First-principles data

KNa2N9 (C2/m)
functional: RPA@r²SCAN
remark: doubtful: it includes the strain energy of another functional's geometry
enthalpy of mixing ΔH_mix from the R-3m end members KN3 and NaN3: 17.31 meV atom⁻¹